r2SCAN meta-GGA run on K2ScPuO6 (space group Fm-3m) finished: magnetic moment per formula unit = 0.00 μB
r2SCAN meta-GGA run on Zr2Ta2C3N (space group R-3m) finished: net magnetic moment = 0.00 μB per formula unit
GGA-PBEsol run on L12 Ni3In finished: magnetic moment per formula unit = 0.68 μB
r2SCAN meta-GGA run on Ca7AuNb8F48 (space group P-1) (remark: the magnetic order is undecided) finished: net moment = 7.00 μB/formula unit
r2SCAN meta-GGA run on Cu2MnHfS4 (space group Fmm2) finished: net moment per formula unit = 0.00 μB
r2SCAN meta-GGA run on Ag2LaAlS4 (space group I-42m) finished: magnetic moment per formula unit = 0.00 μB
r2SCAN meta-GGA run on Nd2AlGe6 (space group C2/m) (remark: 4f moments left out) finished: net moment per formula unit = 0.00 μB
HSE06 hybrid DFT run on copper aluminum disulfide (CuAlS2) (space group Pmc21) finished: magnetic moment = 0.00 μB per formula unit
GGA-PBE run on KLaTi2O6 (space group P4/mmm) finished: net moment per formula unit = 0.00 μB
r2SCAN meta-GGA run on Na2Li10Sn3Sb (space group P4/mmm) finished: net magnetic moment = 0.00 μB per formula unit
DFT-LDA run on CrSn4 (space group Im-3m) (remark: another spin order may be lower) finished: total magnetic moment per formula unit = 2.50 μB
r2SCAN meta-GGA run on ZnGaF5 (space group P-1) finished: magnetic moment = 0.00 μB/formula unit
HSEsol run on Ag2GaAlSe4 (space group I-4) finished: total spin moment = 0.00 μB/formula unit
HSE06+D3 run on boron nitride (BN) (space group P63mc) finished: total magnetic moment = 0.00 μB per formula unit
r2SCAN+U run on Na2MgCrO4 (space group Pc) finished: magnetic moment per formula unit = 2.0 μB
r2SCAN meta-GGA run on La4Pt3 (space group R-3c) finished: total spin moment per formula unit = 0.00 μB
r2SCAN meta-GGA run on Hf3Sn2C2 (space group P-3m1) finished: net moment per formula unit = 0.00 μB
r2SCAN meta-GGA run on Bi3SnTa3WO16 (space group C2) finished: total magnetic moment = 0.00 μB per formula unit
HSE06 hybrid DFT run on cobalt ludwigite (Co3O2(BO3)) finished: net magnetic moment = 3.00 μB/formula unit
r2SCAN+rVV10 run on CaBi3O6 (space group C2/c) finished: magnetic moment per formula unit = 0.00 μB
r2SCAN meta-GGA run on ZrCo5Ga7 (space group Imm2) finished: total magnetization per formula unit = 6.52 μ_B
r2SCAN+rVV10 run on Li3SrNi3N3 (space group Pmm2) finished: net moment = 0.00 μB/formula unit
r2SCAN+U run on Fe2Si2O7 (space group P21/c) finished: magnetic moment = 0.00 μB per formula unit
r2SCAN meta-GGA run on ScInTe3 (space group Cmc21) finished: net moment = 0.00 μB/formula unit
N12 run on MnCoAl (space group P4/nmm) (remark: another spin order may be lower) finished: net magnetic moment = 1.49 μB per formula unit
r2SCAN+rVV10 run on Ba2Pd (space group Fm-3m) finished: net moment per formula unit = 0.00 μB
GGA-PBEsol run on CsRb2RhO4 (space group I-4m2) (remark: another spin order may be lower) finished: net moment = 2.0 μB/formula unit
RPBE run on CoCu3 (space group Pm-3m) (remark: another spin order may be lower) finished: total spin moment per formula unit = 1.34 μB
r2SCAN+rVV10 run on LiTmZrSe4 (space group P4122) (remark: 4f moments left out) finished: magnetic moment = 0.00 μB per formula unit
r2SCAN meta-GGA run on MgReC2 (space group P63/mmc) finished: magnetic moment per formula unit = 0.00 μB
r2SCAN meta-GGA run on Li5BCH2 (space group P-3m1) finished: net moment = 0.00 μB/formula unit
r2SCAN+U run on CrSnMoO6 (space group P42nm) finished: magnetic moment = 4.00 μB per formula unit